Calculations on CaLaCrVO₆ (Pc, No. 7) with r²SCAN+U yield a unit cell volume of 226.2 Å³, a number of atoms in the cell of 20 and a volume per atom of 11.31 Å³.

Calculations on MgSnN₂ (P3m1, No. 156) with vdW-DF-C09 yield a unit cell volume (4 atoms) of 57.94 Å³.

With DFT-PBEsol, we obtain for MgNb₆O₁₆ (Cm, No. 8) a unit cell volume (46 atoms) of 540.0 Å³.

With r²SCAN+rVV10, we obtain for NaSnIBr₂ (Cc, No. 9) a unit cell volume (Z = 4) of 703.0 Å³.